Simulation summary

## norsethite BaMg(CO3)2 [#167]
r²SCAN+rVV10 results
magnetic moment: 0.00 μB/formula unit

## K2NiOsO6 [#225]
r²SCAN+rVV10 results
magnetic moment: 0.00 μB/formula unit

## CoRuP [#62]
r²SCAN+rVV10 results
magnetic moment: 1.64 μB/formula unit

## CsNiRhF6 [#149]
r²SCAN+U results
magnetic moment: 2.00 μB/formula unit

## AlBS3 [#9]
r²SCAN results
magnetic moment: 0.00 μB/formula unit

## VCo2Ge [#225]
GGA-PBEsol results
magnetic moment: 2.82 μB/formula unit

## PrGa [#63]
r²SCAN results
remark: 4f moments left out; the magnetic order is undecided
magnetic moment: 0.25 μB/formula unit

## NbV2O6 [#164]
GGA-PBE results
remark: another spin order may be lower
magnetic moment: 3.00 μB/formula unit

## NaZnAs [#187]
r²SCAN+rVV10 results
magnetic moment: 0.00 μB/formula unit

## LaMo6Se4S4 [#1]
r²SCAN results
magnetic moment: 0.00 μB/formula unit

## Ni2TlAs2 [#139]
r²SCAN+rVV10 results
magnetic moment: 0.00 μB/formula unit

## UIrCP [P4/nmm]
r²SCAN results
magnetic moment: 0.00 μB/formula unit

## BaZn2Bi2 [#62]
r²SCAN results
magnetic moment: 0.00 μB/formula unit

## CuPt-ordered Ga2AsP
HSE results
magnetic moment: 0.00 μB/formula unit

## CaY3Sb4S12 [#6]
r²SCAN+rVV10 results
magnetic moment: 0.00 μB/formula unit

## weberite-type Y3TaO7 [#20]
r²SCAN results
magnetic moment: 0.00 μB/formula unit

## Zr2NSe [#194]
r²SCAN results
magnetic moment: 0.00 μB/formula unit

## Ba3La2Ge3 [#193]
r²SCAN results
magnetic moment: 0.00 μB/formula unit

## KRhAs [P4/nmm]
rev-vdW-DF2 results
magnetic moment: 0.00 μB/formula unit

## GaC2H6TeBr [#1]
r²SCAN+rVV10 results
magnetic moment: 0.00 μB/formula unit

## Sr4Al6O13 [#217]
r²SCAN+rVV10 results
magnetic moment: 0.00 μB/formula unit

## W4CoB4 [#12]
r²SCAN results
magnetic moment: 0.00 μB/formula unit

## NiV2O4 [#74]
r²SCAN results
magnetic moment: 0.00 μB/formula unit

## Fe5Si3 [P63/mcm]
GGA-PBE results
magnetic moment: 7.62 μB/formula unit

## fluorite-type TiH2
revTPSS results
magnetic moment: 0.00 μB/formula unit

## GdB5C [#99]
SCAN results
remark: another spin order may be lower
magnetic moment: 6.96 μB/formula unit

## litharge (PbO)
HSE06+D3 results
magnetic moment: 0.00 μB/formula unit

## rock-salt CoO [#225]
HSE06+D3 results
magnetic moment: 3.0 μB/formula unit

## Ni2MoSe5 [P3m1]
r²SCAN+rVV10 results
magnetic moment: 0.1 μB/formula unit

## KPt2AlO6 [#12]
r²SCAN+rVV10 results
magnetic moment: 0.00 μB/formula unit

## Bi(CO3)(OH) [#19]
HSE results
magnetic moment: 0.00 μB/formula unit

## CoPt4Ni2Cu [#99]
GGA-PBEsol results
magnetic moment: 4.49 μB/formula unit